Crystal & Symmetry & Theory & Result \\
\hline
Sr2Pt2Sn & Immm & r²SCAN & conventional cell volume 251.1 Å³; number of formula units Z 2 \\
half-Heusler TiFeSb & - & MACE-MPA-0 (machine-learned potential) & unit cell volume (Z = 4) 209.1 Å³ \\
Ir4P4Te3S & R3 & r²SCAN & unit cell volume (hexagonal axes) 642.0 Å³; number of formula units Z 3 \\
Ni2B (dinickel boride) & P6_3/mmc & PET-OMat-S (machine-learned potential) & unit-cell volume (6 atoms) 55.88 Å³ \\
LaCo2B2 & I4/mmm & HSE & volume of the conventional unit cell 130.3 Å³; number of atoms in the cell 10; volume per atom 13.03 Å³ \\
HfSi2O6 & C2/c & r²SCAN & unit-cell volume (72 atoms) 941.8 Å³; volume per atom 13.08 Å³ \\
3C-silicon carbide & - & PBE+D3 & conventional cell volume (Z = 4) 82.24 Å³; volume per atom 10.28 Å³ \\
Ce3Pt3Sb4 & I-43d & r²SCAN & unit cell volume (Z = 4) 950.0 Å³ \\